Computed values

[SevenNet-l3i5 (machine-learned potential)] Mg4ZnSTeSe3 (P1, no. 1): cell volume V = 267.5 Å³, number of formula units Z = 1